First-principles data

DFT-r2SCAN run on orthorhombic KSiON (Ima2, No. 46) finished: volume of the conventional unit cell (Z = 4) = 214.6 Å³
PBE+U run on LiNiGaF6 (P-31c) finished: unit-cell volume = 194.2 Å³, number of formula units Z = 2
DFT-r2SCAN run on ZrO2 (C2/m) finished: cell volume V = 356.4 Å³, number of formula units Z = 8
BEEF-vdW run on Ta4Ni5Ir3 (C2/m) finished: unit cell volume = 342.8 Å³, number of formula units Z = 2, volume per atom = 14.28 Å³
DFT-PBEsol run on trigonal In₅AlP₃Sb₃ (P3m1, No. 156) finished: cell volume V = 347.3 Å³, number of formula units Z = 1
DFT-r2SCAN run on cubic GaSi₅ (Pm-3n, No. 223) finished: conventional cell volume (48 atoms) = 1092 Å³, volume per atom = 22.75 Å³
r2SCAN+U run on monoclinic Cu₃Mn(PO₄)₄ (Pm, No. 6) finished: cell volume = 294.5 Å³, number of formula units Z = 1, volume per atom = 12.27 Å³
BLYP run on tetragonal LiAg₂Al (P4/mmm, No. 123) finished: unit-cell volume = 68.22 Å³, number of atoms in the cell = 4, volume per atom = 17.05 Å³
PET-OMat-S (machine-learned potential) run on rhombohedral AlScFe₂O₆ (R3, No. 146) finished: unit-cell volume (hexagonal axes) = 313.3 Å³, number of atoms in the cell = 30
DFT-PBEsol run on rhombohedral RbInO₂ (R3m, No. 160) finished: cell volume (hexagonal axes, 12 atoms) = 185.7 Å³, volume per atom = 15.47 Å³
DFT-PBE run on orthorhombic Ca₃MgF₈ (Cmmm, No. 65) finished: volume of the conventional unit cell (24 atoms) = 313.6 Å³, volume per atom = 13.07 Å³
DFT-r2SCAN run on orthorhombic TaNbVMo (Imm2, No. 44) finished: volume of the unit cell (8 atoms) = 130.2 Å³, volume per atom = 16.28 Å³
rSCAN run on MgO (Fm-3m) finished: unit cell volume = 73.40 Å³, number of atoms in the cell = 8
DFT-r2SCAN run on orthorhombic Nb₂Si (Fddd, No. 70) finished: cell volume V = 782.4 Å³, number of formula units Z = 16
DFT-PBE run on hexagonal La₂TiN₂S₂ (P-6m2, No. 187) finished: unit cell volume (Z = 1) = 134.4 Å³
PBE+U run on 2H-MoSe₂ finished: unit cell volume = 143.9 Å³, number of atoms in the cell = 6
PET-OMat-S (machine-learned potential) run on tetragonal CaNi₂SiAs (I4mm, No. 107) finished: cell volume V (Z = 2) = 158.7 Å³
SevenNet-l3i5 (machine-learned potential) run on rhombohedral MgGe₃S₂Se₂ (R-3m, No. 166) finished: conventional cell volume (hexagonal axes, 24 atoms) = 505.7 Å³
DFT-r2SCAN run on rhombohedral Co₂AuSi₄ (R-3m, No. 166) finished: cell volume (hexagonal axes) = 289.4 Å³, number of formula units Z = 3
DFT-r2SCAN run on TiNi6In (P4/mmm) finished: cell volume = 95.84 Å³, number of formula units Z = 1
DFT-PBEsol run on wurtzite GaSb (P63mc) finished: unit cell volume = 114.2 Å³, number of formula units Z = 2, volume per atom = 28.55 Å³
MACE-MPA-0 (machine-learned potential) run on CoNi2Cu3Sn2 (Pm) finished: conventional cell volume = 107.8 Å³, number of formula units Z = 1
DFT-PBE run on thortveitite-type Mg₂As₂O₇ finished: conventional cell volume (Z = 2) = 270.1 Å³
r2SCAN+SOC run on hexagonal Ta₅NbN₆ (P-6, No. 174) finished: unit cell volume (Z = 1) = 136.5 Å³